When triclinic C14H14N4O4 (P-1) is calculated with r2SCAN+rVV10 shifted to the HSE06 gap, the refractive index at long wavelengths is 1.78, the electronic permittivity is 3.18, the refractive index at 589 nm is 1.84, the birefringence at long wavelengths is 0.487, the birefringence at 589 nm is 0.568 and the Abbe number is 16.
We ran r2SCAN+rVV10 shifted to the HSE06 gap on monoclinic C9H16N3O2P (P2_1) and found that its refractive index at long wavelengths is 1.70, its electronic permittivity is 2.90, its refractive index at 589 nm is 1.73, its birefringence at long wavelengths is 0.049, its birefringence at 589 nm is 0.054 and its Abbe number is 42.
We ran r2SCAN shifted to the HSE06 gap on rhombohedral SrCaF4 (strontium calcium fluoride) (R-3m) and found that its refractive index at long wavelengths is 1.46, its electronic permittivity is 2.14, its refractive index at 589 nm is 1.47, its birefringence at long wavelengths is 0.001, its birefringence at 589 nm is 0.001 and its Abbe number is 110.
We ran r2SCAN shifted to the HSE06 gap on rhombohedral F6PdSe (R-3) and found that its refractive index at long wavelengths is 1.91, its electronic permittivity is 3.65, its refractive index at 589 nm is 2.04, its birefringence at long wavelengths is 0.056, its birefringence at 589 nm is 0.068 and its Abbe number is 7.1.
We ran r2SCAN+rVV10 shifted to the HSE06 gap on CuAu-ordered CuInTe2 (P-4m2) and found that its refractive index at long wavelengths is 3.21, its electronic permittivity is 10.3, its refractive index at 589 nm is 3.74, its birefringence at long wavelengths is 0.151, its birefringence at 589 nm is 0.342 and its onset of direct absorption at 1 per μm is 0.90 eV. As measured, CuInTe2 (I-42d) has a refractive index of 3.05 (300 K, long-wavelength limit). As measured, CuInTe2 (chalcopyrite, I-42d) has an electronic permittivity of 9.2.
When FrNiPdF5 (Imma) is calculated with r2SCAN+U shifted to the HSE06 gap, the refractive index at long wavelengths is 1.66, the electronic permittivity is 2.74, the refractive index at 589 nm is 1.68, the birefringence at long wavelengths is 0.048, the birefringence at 589 nm is 0.056 and the Abbe number is 37.
We ran r2SCAN shifted to the HSE06 gap on cubic MgMnCr4Se8 (magnesium manganese chromium selenide) (F-43m) and found that its refractive index at long wavelengths is 2.89, its electronic permittivity is 8.37, its refractive index at 589 nm is 3.62, its onset of direct absorption at 1 per μm is 1.93 eV, its calculated onset above band gap is 0.66 eV and its onset of direct absorption at 10 per μm is 2.29 eV.
We ran r2SCAN+rVV10 shifted to the HSE06 gap on monoclinic C6H4N2O6 (P2_1/c) and found that its refractive index at long wavelengths is 1.95, its electronic permittivity is 3.81, its refractive index at 589 nm is 2.08, its birefringence at long wavelengths is 0.567, its birefringence at 589 nm is 0.732 and its Abbe number is 8.2.